Computed values

1. Zr5Fe2Sb (space group I4/mcm): DFT-r2SCAN formation energy relative to the convex hull 127 meV atom⁻¹, energy of cohesion 5.28 eV/atom, DOS at the Fermi level 0.82 per eV per atom, γ_bare 15.52 mJ/(mol K²), ρ 7.05 g/cm^3, SOC-corrected formation energy -0.237 eV/atom